## Hf5Ge3 on AlP(001)
r2SCAN results
interfacial energy γ: 0.66 J/m2